Computed values

- Au3Ag3Ga2 [P-6m2]: PBEsol cell volume 133.0 Å³, number of formula units Z 1
- bct silicon [I4/mmm]: PBE cell volume 172.6 Å³, number of atoms in the cell 8
- ZrSnS2Se2 [C2]: PBEsol (remark: doubtful: it relaxed to a cell whose proportions differ from the given one's by over 8%) cell volume (Z = 2) 351.4 Å³, volume per atom 29.28 Å³
- SnSi3C4 [P3m1]: optB88-vdW cell volume (8 atoms) 97.24 Å³, volume per atom 12.15 Å³